Calculated properties

| Compound | Space group | System | Method | Remark | Result |
|---|---|---|---|---|---|
| La3CuSiSe7 | P63, hexagonal | holes | HSE06 + SOC | - | peak thermoelectric power factor per relaxation time at 300 K 5.9 ×10¹⁰ W/(m K² s); peak thermoelectric power factor per relaxation time at 600 K 12 ×10¹⁰ W/(m K² s); peak thermoelectric power factor per relaxation time at 900 K 15 ×10¹⁰ W/(m K² s) |
| Sr3RhTiO7 | I4mm, tetragonal | - | HSE06 | - | largest sphere-integrated Rh moment magnitude 0.53 μ_B; largest sphere-integrated O moment magnitude 0.17 μ_B |
| K2BiCrSe4 | P2/m | - | r²SCAN+rVV10 | - | n(K 3p) per atom summed over filled states 6.0; barycentre of the filled part of the K 3p band referenced to the valence band edge E_v -14.03 eV; n(Bi 6s) per atom summed over filled states 2.0; barycentre of the filled part of the Bi 6s band referenced to the valence band edge E_v -9.98 eV; n(Bi 6p) per atom summed over filled states 2.3; n(Cr 3d) per atom summed over filled states 4.6 |
| BiFeO4 | I41md, tetragonal | - | r²SCAN+U | - | rms thermal displacement of Bi atoms parallel to c at 298 K 0.060 angstrom; u_rms,⊥c(Bi, 298 K) 0.063 angstrom; rms thermal displacement of Fe atoms parallel to c at 298 K 0.065 angstrom; u_rms,⊥c(Fe, 298 K) 0.075 angstrom; rms thermal displacement of O atoms parallel to c at 298 K 0.075 angstrom; u_rms,⊥c(O, 298 K) 0.089 angstrom |
| YNiGa4 | Cmcm, orthorhombic | - | r2SCAN | - | Ni–Ga nearest-neighbor distance 2.32 angstrom; closest Ga–Ga contact distance 2.59 angstrom; Y–Ga nearest-neighbor distance 2.89 angstrom |
| Cu2CdGeTe2Se2 | C2 | Ge vacancy | r²SCAN+rVV10 with HSE06 band edges | further charges may be stable | zero-phonon line (ZPL) for hole capture at q = +1 0.41 eV; d_FC (hole capture, initial charge state +1) 0.16 eV; ⟨ħω⟩ (h⁺ capture, initial q = +1) 11 meV; S (Huang–Rhys, lower bound) for h⁺ capture at q = +1 14.7; classical barrier for nonradiative hole capture in charge state +1 0.10 eV; PL peak position for radiative hole capture by the +1 charge state 0.25 eV |
| NiPt3(101) | I4/mmm, tetragonal | Pt-terminated, with Pt and Pt beneath | r2SCAN | - | work function 5.40 eV |
| As9Se2S4 | P-1, triclinic | - | MS-B86bl | - | density of electronic states g(E) within roughly 0.4 eV on either side of the Fermi level 0.385 states/eV per atom |
| PbGe3Te4 | R3m, rhombohedral | - | r²SCAN+rVV10 | - | G-modulus 19 GPa; elastic modulus (E) 48 GPa |
| Zn2Sn3O8 | C2/m, monoclinic | - | r2SCAN | - | RMS atomic displacement (Zn, a axis, 298 K) 0.078 angstrom; rms displacement u_rms of Zn along [010] at T = 298 K 0.080 angstrom; rms thermal displacement of Zn atoms parallel to c at 298 K 0.079 angstrom; RMS atomic displacement (Sn, a axis, 298 K) 0.080 angstrom; rms displacement u_rms of Sn along [010] at T = 298 K 0.059 angstrom; rms thermal displacement of Sn atoms parallel to c at 298 K 0.056 angstrom |
| Th2SbN2 | I4/mmm, tetragonal | - | r2SCAN | - | partial DOS of Th 6d states at E_F per eV and Th atom 0.043; partial DOS of Th 5f states at E_F per eV and Th atom 0.042; partial DOS of Sb 5s states at E_F per eV and Sb atom 0.012; partial DOS of Sb 5p states at E_F per eV and Sb atom 0.59; partial DOS of N 2p states at E_F per eV and N atom 0.033 |
| PbCdTe2 | P3m1, trigonal | - | r²SCAN+rVV10 | - | lowest Γ-point phonon frequency excluding acoustic modes (imaginary reported as negative) 11.53 1/cm |